r²SCAN predicts that ThCN (C2/m) has an energy above the convex hull of 30 meV atom⁻¹, an E_coh per atom of 7.26 eV per atom, a mass density of 8.42 g cm⁻³ and a formation energy with SOC of -1.141 eV per atom.

r²SCAN gives tetragonal CaY2InS (P4/mmm) (on the lattice of CaLa2InS) an electronic density of states near the Fermi level (within about 0.2 eV) of 0.546 states/eV per atom.

r²SCAN predicts that Ca2GaAlO5 (Ima2) has an electronic contribution to the dielectric constant of 3.42, an ionic permittivity of 8.75, a RI of 1.85, a refractive index anisotropy (Δn) of 0.054, a sub-gap reflectivity R of 0.089 and an electronic polarizability volume of 11.1 Å³ per formula unit.

Boltzmann equation in PET-MAD, on a structure that the potential relaxed and DFT didn't predicts that orthorhombic Be2PN3 (Cmc21) (temperature: 300) has a mean lattice thermal conductivity κL at 300 K (BTE, machine learning potential) of 111.15 W/(m K), a MLIP-BTE lattice thermal conductivity κL in the best-conducting direction at 300 K of 136.27 W/(m K), a smallest eigenvalue of κ_lat (ML potential, phonon BTE, T = 300 K) of 87.87 W/(m K), a ratio of κL along the most conductive direction to that along the least conductive at 300 K (Boltzmann transport, ML interatomic potential) of 1.55, a κL,avg (300 K, isotopically pure, BTE, MLIP) of 111.34 W/(m K) and an avg. phonon linewidth/frequency (300 K, BTE, ML potential) of 0.21 %.

r²SCAN predicts that tetragonal SrScHfPt2 (I-4m2) has an electronic density of states at the Fermi level N(EF) of 0.96 per eV per atom.

r²SCAN gives the (C_B + O_N) complex in zinc blende BN a complex binding energy (positive = bound) for C_B• + O_N• -> (C_B-O_N)•• of -1.52 eV, a complex binding energy (positive = bound) for C_B× + O_N• -> (C_B-O_N)• of 1.77 eV, a complex binding energy (positive = bound) for C_B′ + O_N• -> (C_B-O_N)× of 2.63 eV and a complex binding energy (positive = bound) for C_B′ + O_N× -> (C_B-O_N)′ of 2.51 eV.

r²SCAN gives triclinic AgZnF5 (P-1) an energy above the convex hull of 46 meV atom⁻¹, an E_coh per atom of 2.99 eV per atom and a mass density of 4.24 g cm⁻³.

r²SCAN gives tetragonal CaTa2Ru3 (P4/mmm) a second-order elastic constant C11 of 335 GPa, a second-order elastic constant C12 of 97.1 GPa, a second-order elastic constant C13 of 75.6 GPa, a second-order elastic constant C33 of 227 GPa, a second-order elastic constant C44 of 68.2 GPa and a second-order elastic constant C66 of 86.6 GPa.

r²SCAN predicts that tetragonal LiCuInAlS4 (I-4) has a conduction-band effective mass of 0.29 mₑ.

r²SCAN gives triclinic Tl2SiSe3 (P-1) (-2.4% biaxial strain in the (001) plane, other dimensions held) a wavenumber of the lowest-lying optical phonon at the Brillouin zone centre (negative if imaginary) of 26.47 cm⁻¹.

r²SCAN predicts that orthorhombic Mn5Co6Si (Immm) has a compression modulus of 215 GPa.

r²SCAN predicts that orthorhombic NaCuPaSe3 (Cmcm) has an absolute local spin moment on Pa including SOC of 0.89 μB.